1. wurtzite Si0.5Ge0.5 (P6_3mc): HSE06@PBE calculated band gap 1.0 eV; vs experiment: Si0.5Ge0.5 (alloy, amorphous): optical gap = 1.43 eV (film, hydrogenated a-Si,Ge:H, about 50 at.% Ge, magnetron sputtered, Tauc plot)
2. Sn2SbSe2I3 (Cmc2_1): r2SCAN+rVV10 density 5.42 g/cm3, energy above the convex hull of competing phases 65 meV per atom, atomization energy per atom 2.82 eV atom⁻¹
3. CsVO2S (Pbcm): DFT-PBE density 2.81 g/cm3, energy above the convex hull of competing phases -11 meV per atom, atomization energy per atom 5.03 eV atom⁻¹
4. BaCaCuMnO5 (P4/nmm): DFT-r2SCAN density 5.62 g/cm3, atomization energy per atom 5.10 eV atom⁻¹
5. Mn4PdCu (P4/mmm): DFT-r2SCAN mean atomic volume 14 Å3/atom
6. SmPdSb (P6_3mc): DFT-PBE density 8.89 g/cm3, energy above the convex hull of competing phases 31 meV per atom, D(E_F) 0.12 per eV per atom
7. TaO2(OH) (Ima2): a switching path (energies and Berry phases in r2SCAN+rVV10) ideal switching field 10.0 MV/cm
8. LiRh2Ge (Fm-3m): DFT-PBEsol electrical resistivity at 300 K 3 μΩ cm